DFT results

Sc3ZnO (Pm-3m)
functional: r²SCAN+rVV10
conventional cell volume: 81.35 Å³
number of formula units Z: 1

Al7 P1 Sb6 (I-4m2)
functional: DFT (PBEsol)
conventional cell volume: 781.3 Å³
number of atoms in the cell: 28

ordered CsK0.5Rb0.5Se3 (Cm)
functional: r2SCAN meta-GGA
conventional cell volume (20 atoms): 716.9 Å³

La1 O6 Sc3 (R3)
functional: DFT (PBEsol)
conventional cell volume (hexagonal axes, Z = 3): 374.5 Å³